Simulation summary

Within r2SCAN with HSE06 band edges, W$_{\mathrm{i}}$ in wurtzite aluminum nitride (remark: further charges may be stable) is found to have a transition level above valence band (+1/0) of 3.93 eV and a transition level below conduction band (+1/0) of 1.67 eV.